Computed values

Within vdW-DF-cx, Zn2HgCdS4 (P-42m) is found to have a unit-cell volume of 182.3 Å³, a number of formula units Z of 1 and a volume per atom of 22.79 Å³.
ZnRhV (P4/nmm) was studied in DFT-PBEsol, where its unit cell volume (6 atoms) equals 79.12 Å³.
Hf3SnS4Se2Te2 (Cm) was studied in rev-vdW-DF2, where its volume of the conventional unit cell equals 618.1 Å³ and its number of atoms in the cell equals 24.
Within DFT-r2SCAN, CoTiB3 (Cmcm) is found to have a conventional cell volume of 163.2 Å³ and a number of formula units Z of 4.
α-lead(IV) oxide (Pbcn) was studied in DFT-PBEsol, where its unit-cell volume (Z = 4) equals 164.6 Å³.
Within r2SCAN+rVV10, Be3Te5 (P42/mmc) is found to have a unit cell volume of 416.5 Å³ and a number of atoms in the cell of 16.
Within PET-OMat-S (machine-learned potential), IrCo2 (P-6m2) (remark: not the ground state) is found to have a unit-cell volume of 74.27 Å³ and a number of formula units Z of 2.
Within DFT (LDA), CuAuBa (P-6m2) is found to have a unit cell volume of 73.36 Å³ and a number of formula units Z of 1.
Within r2SCAN+rVV10, AlCaGeH (R-3m) is found to have a volume of the unit cell (hexagonal axes, 24 atoms) of 446.2 Å³.
Within DFT-PBE, WC-type VN (P-6m2) is found to have a volume of the conventional unit cell (2 atoms) of 17.22 Å³.
BiSr3O3I3 (R-3) was studied in r2SCAN+rVV10, where its unit cell volume (hexagonal axes) equals 2254 Å³ and its number of atoms in the cell equals 60.
Re3B (Cmcm) was studied in DFT-r2SCAN, where its volume of the unit cell (16 atoms) equals 197.0 Å³.
Within r2SCAN+rVV10, Tl2KCs3H6 (P-3m1) is found to have a cell volume V of 294.8 Å³ and a number of formula units Z of 1.
Pd2NiIr3Sc6 (Cmmm) was studied in DFT-PBEsol, where its cell volume V (24 atoms) equals 395.5 Å³.
Within DFT-r2SCAN, Sc6Pd5Ge (P2/m) is found to have a cell volume of 216.4 Å³ and a number of formula units Z of 1.
Within PET-OMAD-S (machine-learned potential), Al2PdLi (Fm-3m) is found to have a unit cell volume of 221.2 Å³ and a number of formula units Z of 4.